DFT results

compound	symmetry	functional	remark	net magnetization [μB/atom]
Gd3Y5O12	P1, triclinic	r²SCAN	the magnetic order is undecided	0.3
B1 PbS	-	r2SCAN+rVV10	-	0.0